Formula; Symmetry; Functional; Result
La4Si2Sb; I-42d; DFT (r2SCAN); "energy above the convex hull 9 meV/atom; E_coh 4.89 eV/atom; total DOS at the Fermi energy 0.93 per eV per atom; unenhanced Sommerfeld coefficient γ 15.33 mJ/(mol K²); crystal density 5.73 g/cm³; formation energy with SOC -0.953 eV/atom"
LaPt2Ag2; I4/mmm; DFT (r2SCAN); "energy above the convex hull 84 meV/atom; E_coh 4.82 eV/atom; total DOS at the Fermi energy 0.43 per eV per atom; unenhanced Sommerfeld coefficient γ 5.10 mJ/(mol K²); crystal density 11.86 g/cm³; formation energy with SOC -0.582 eV/atom"
PdCo5S8; F-43m; DFT (r2SCAN); "energy above the convex hull 27 meV/atom; E_coh 4.16 eV/atom; total DOS at the Fermi energy 0.35 per eV per atom; unenhanced Sommerfeld coefficient γ 11.5 mJ/(mol K²); crystal density 5.12 g/cm³"
AgCu4Pd5; P4/mmm; DFT (r2SCAN); "energy above the convex hull 7 meV/atom; E_coh 4.00 eV/atom; total DOS at the Fermi energy 0.54 per eV per atom; unenhanced Sommerfeld coefficient γ 12.7 mJ/(mol K²); crystal density 10.75 g/cm³"
Ir2BaO6; P-31m; DFT (r2SCAN); "energy above the convex hull 21 meV/atom; E_coh 5.11 eV/atom; total DOS at the Fermi energy 0.10 per eV per atom; unenhanced Sommerfeld coefficient γ 2.16 mJ/(mol K²); crystal density 7.55 g/cm³; formation energy with SOC -1.451 eV/atom"
beta-AlLuB4; -; DFT (r2SCAN); "energy above the convex hull 0.0 meV/atom; E_coh 5.98 eV/atom; total DOS at the Fermi energy 0.11 per eV per atom; unenhanced Sommerfeld coefficient γ 1.56 mJ/(mol K²); crystal density 6.95 g/cm³"
Ir4NiTi5; P4/mmm; DFT (r2SCAN); "energy above the convex hull 49 meV/atom; E_coh 6.47 eV/atom; total DOS at the Fermi energy 0.95 per eV per atom; unenhanced Sommerfeld coefficient γ 22.4 mJ/(mol K²); crystal density 12.16 g/cm³; formation energy with SOC -0.809 eV/atom"
Au14MnGe; Amm2; DFT (r2SCAN); "energy above the convex hull 54 meV/atom; E_coh 3.45 eV/atom; total DOS at the Fermi energy 0.34 per eV per atom; unenhanced Sommerfeld coefficient γ 13.0 mJ/(mol K²); crystal density 17.17 g/cm³; formation energy with SOC -0.009 eV/atom"
Nb13W3; Amm2; DFT (r2SCAN); "energy above the convex hull 11 meV/atom; E_coh 6.73 eV/atom; total DOS at the Fermi energy 1.18 per eV per atom; unenhanced Sommerfeld coefficient γ 44.5 mJ/(mol K²); crystal density 10.41 g/cm³; formation energy with SOC -0.005 eV/atom"
IrNiSr; Imma; DFT (r2SCAN); "energy above the convex hull 58 meV/atom; E_coh 4.71 eV/atom; total DOS at the Fermi energy 0.57 per eV per atom; unenhanced Sommerfeld coefficient γ 4.02 mJ/(mol K²); crystal density 10.5 g/cm³; formation energy with SOC -0.181 eV/atom"
Cu2Pd2Sc; C2/m; DFT (r2SCAN); "energy above the convex hull 116 meV/atom; E_coh 4.47 eV/atom; total DOS at the Fermi energy 0.47 per eV per atom; unenhanced Sommerfeld coefficient γ 5.50 mJ/(mol K²); crystal density 8.77 g/cm³"
Sr2Ni2In; Immm; DFT (r2SCAN); "energy above the convex hull 114 meV/atom; E_coh 3.20 eV/atom; total DOS at the Fermi energy 0.68 per eV per atom; unenhanced Sommerfeld coefficient γ 8.05 mJ/(mol K²); crystal density 5.70 g/cm³"
Ga2CoSc6; P-62m; DFT (r2SCAN); "energy above the convex hull 53 meV/atom; E_coh 4.25 eV/atom; total DOS at the Fermi energy 0.54 per eV per atom; unenhanced Sommerfeld coefficient γ 11.43 mJ/(mol K²); crystal density 4.24 g/cm³"
KI2Br6; C2/c; r2SCAN+rVV10; "energy above the convex hull 70 meV/atom; E_coh 1.84 eV/atom; total DOS at the Fermi energy 0.27 per eV per atom; unenhanced Sommerfeld coefficient γ 5.76 mJ/(mol K²); crystal density 3.88 g/cm³; formation energy with SOC -0.430 eV/atom"
Ti5B2Sb; I4/mcm; DFT (r2SCAN); "energy above the convex hull 72 meV/atom; E_coh 5.39 eV/atom; total DOS at the Fermi energy 0.87 per eV per atom; unenhanced Sommerfeld coefficient γ 16.40 mJ/(mol K²); crystal density 5.44 g/cm³; formation energy with SOC -0.600 eV/atom"
Ni11Zr9; I4/m; DFT (r2SCAN); "energy above the convex hull 89 meV/atom; E_coh 5.48 eV/atom; total DOS at the Fermi energy 0.58 per eV per atom; unenhanced Sommerfeld coefficient γ 27.4 mJ/(mol K²); crystal density 7.68 g/cm³"